First-principles data

| Crystal | Space group | Theory | Remark | Result |
|---|---|---|---|---|
| LuCo4Sn3Sb9 | R3 | r2SCAN+rVV10 | - | unit-cell volume (hexagonal axes) 1118 Å³; number of atoms in the cell 51 |
| Zn5S2Te3 | Imm2 | PBEsol+D3 | - | unit-cell volume 480.6 Å³; number of formula units Z 2 |
| rock-salt europium telluride | Fm-3m | PBEsol, at 300 K with vibrations, on the crystal relaxed again in that | - | unit-cell volume 264.6 Å³; number of atoms in the cell 8 |
| Ti2GaS | R3m | HSEsol | - | unit-cell volume (hexagonal axes) 185.9 Å³; number of atoms in the cell 12; volume per atom 15.49 Å³ |
| Y2Rh3Ge | R-3m | DFT (PBEsol) | - | unit-cell volume (hexagonal axes) 310.5 Å³; number of atoms in the cell 18; volume per atom 17.25 Å³ |
| Sc4TeSe5 | C2 | GAM | - | unit-cell volume (20 atoms) 529.4 Å³ |
| Mg2CdZn2S5 | I-4m2 | HSE06 hybrid DFT | - | unit-cell volume 441.8 Å³; number of formula units Z 2 |
| Sn2Mg2S3Se | Pmm2 | r2SCAN+SOC | - | unit-cell volume 230.3 Å³; number of formula units Z 1 |
| Zn2Hg2SeTe3 | Cm | DFT (PBEsol) | doubtful: it relaxed to a cell whose proportions differ from the given one's by over 8% | unit-cell volume 475.9 Å³; number of atoms in the cell 16 |
| NaBaAgSnS4 | I-4 | DFT (PBEsol) | - | unit-cell volume (16 atoms) 398.7 Å³; volume per atom 24.92 Å³ |
| PbCl2-type ThS2 | Pnma | DFT (PBEsol) | - | unit-cell volume 259.8 Å³; number of formula units Z 4; volume per atom 21.65 Å³ |
| K3Na3MgMn12Ga4As12Te4 | P-3m1 | r2SCAN meta-GGA | - | unit-cell volume 960.2 Å³; number of formula units Z 1; volume per atom 24.62 Å³ |
| RuRh3 | I4/mmm | DFT (PBEsol) | - | unit-cell volume (8 atoms) 107.6 Å³ |
| titanite-type CaGe2O5 | C2/c | r2SCAN meta-GGA | - | unit-cell volume 366.6 Å³; number of formula units Z 4 |
| MgZn3Se4 | P3m1 | vdW-DF-cx | - | unit-cell volume (8 atoms) 195.1 Å³ |
| In3GaS4 | Cmcm | HISS | - | unit-cell volume (32 atoms) 837.0 Å³ |
| InSe3 | P1 | HSE06+D3 | - | unit-cell volume (8 atoms) 219.6 Å³ |
| HgAl2Se4 | I-42m | r2SCAN meta-GGA | - | unit-cell volume (14 atoms) 361.5 Å³ |
| Ca10V6O25 | P-3 | r2SCAN meta-GGA | - | unit-cell volume 562.9 Å³; number of atoms in the cell 41 |
| Sc3S2 | R-3m | r2SCAN meta-GGA | - | unit-cell volume (hexagonal axes) 293.6 Å³; number of atoms in the cell 15 |
| H2O (water) | C2221 | HSE06+D3 | - | unit-cell volume (24 atoms) 204.7 Å³ |
| Rh2AgCu3 | P4/mmm | DFT (PBEsol) | - | unit-cell volume 78.29 Å³; number of atoms in the cell 6 |
| T′-phase neodymium cuprate | - | DFT (PBEsol) | - | unit-cell volume (Z = 2) 187.2 Å³; volume per atom 13.37 Å³ |
| CrFe2GaGe2 | Cmmm | r2SCAN meta-GGA | - | unit-cell volume (Z = 4) 364.1 Å³ |